Calculated properties

When monoclinic Ca4PAsI2 (space group P2/m, No. 10) is calculated with r2SCAN, the E_form is -1.71 eV atom⁻¹.